Calculated properties

| Compound | Space group | Theory | Remark | Result |
|---|---|---|---|---|
| CoFe | R-3m | SevenNet-0 (machine-learned potential) | - | unit cell volume (hexagonal axes) 67.77 Å³; number of atoms in the cell 6; volume per atom 11.30 Å³ |
| NiIrCr | #11 | PET-OMat-S (machine-learned potential) | - | unit cell volume 73.86 Å³; number of atoms in the cell 6; volume per atom 12.31 Å³ |
| PbZrBa2O6 | #123 | r2SCAN | - | unit cell volume 153.8 Å³; number of atoms in the cell 10 |
| VTiZr2Si4 | #47 | PBE | - | unit cell volume (Z = 1) 127.6 Å³; volume per atom 15.95 Å³ |
| AlCs3O3 | #12 | r2SCAN | - | unit cell volume (Z = 4) 638.4 Å³; volume per atom 22.80 Å³ |
| PdPt2Co3 | #123 | SevenNet-l3i5 (machine-learned potential) | - | unit cell volume 81.27 Å³; number of atoms in the cell 6 |
| AlVSrS4 | #125 | vdW-DF | - | unit cell volume 355.8 Å³; number of formula units Z 2 |
| GaIn4As3P2 | R3m | HSE06 | - | volume of the unit cell (hexagonal axes) 788.0 Å³; number of atoms in the cell 30 |
| LaCuOS | P4/nmm | HSE06+D3 | - | unit cell volume (Z = 2) 128.6 Å³ |
| MgCu2SiTe3Se | Cm | PBEsol | - | unit cell volume 410.9 Å³; number of atoms in the cell 16 |
| HfNb3 | P-6m2 | PBEsol | - | volume of the unit cell (4 atoms) 74.95 Å³ |
| Pd2ZrCeSb2 | #164 | PBEsol | not the ground state | unit cell volume 126.6 Å³; number of atoms in the cell 6 |
| ScBaLiP2 | #119 | HSEsol | - | volume of the unit cell 228.6 Å³; number of atoms in the cell 10 |
| 1T-RhTe2 | #164 | r²SCAN+rVV10 | - | unit cell volume (Z = 1) 72.33 Å³ |
| L12 Pt3Al | - | r²SCAN+D3(BJ) | - | volume of the conventional unit cell 58.00 Å³; number of atoms in the cell 4; volume per atom 14.50 Å³ |
| Sr3GeO5 | #108 | r2SCAN | - | volume of the unit cell 533.2 Å³; number of atoms in the cell 36 |
| SnSrS2 | #11 | PBEsol | - | cell volume (Z = 2) 204.9 Å³ |
| RbO2Cl | #63 | r2SCAN | - | cell volume 320.6 Å³; number of formula units Z 4 |
| In2ZnLa3 | #123 | BEEF-vdW | - | cell volume V (6 atoms) 180.1 Å³; volume per atom 30.01 Å³ |
| HfSSe | #10 | vdW-DF-cx | - | cell volume 137.7 Å³; number of atoms in the cell 6 |
| ordered Sr0.5Ca0.5CO3 | #26 | SevenNet-l3i5 (machine-learned potential) | - | unit cell volume (20 atoms) 256.5 Å³ |
| GaAg | #166 | r2SCAN | - | unit cell volume (hexagonal axes, 6 atoms) 102.2 Å³; volume per atom 17.03 Å³ |
| Al5Ga3Fe2 | #8 | r2SCAN | - | cell volume 1493 Å³; number of formula units Z 10 |
| GaSbO4 | P2/c | OFR2 | - | volume of the unit cell 127.7 Å³; number of atoms in the cell 12 |
| ordered ReS0.5SeTe0.5 | #2 | rVV10 | - | unit cell volume (12 atoms) 267.8 Å³ |
| Fe3CrV8 | #12 | MACE-MPA-0 (machine-learned potential) | - | volume of the unit cell (Z = 2) 301.4 Å³ |
| GaNi5P | #123 | HSE06 | - | unit cell volume 78.61 Å³; number of atoms in the cell 7; volume per atom 11.23 Å³ |
| RbKP6 | P4/mcc | PBEsol | - | conventional cell volume 486.5 Å³; number of formula units Z 2; volume per atom 30.40 Å³ |
| In2ScLuN4 | #8 | PBE | - | conventional cell volume (Z = 2) 205.7 Å³ |
| Y2Pt5Ga4 | Fmmm | r2SCAN | - | conventional cell volume 810.9 Å³; number of atoms in the cell 44 |
| V2BaAs2O11 | #166 | r²SCAN+D3(BJ) | - | unit cell volume (hexagonal axes) 671.0 Å³; number of atoms in the cell 48; volume per atom 13.98 Å³ |
| body-centered tetragonal In | - | optPBE-vdW | - | unit cell volume 56.60 Å³; number of atoms in the cell 2 |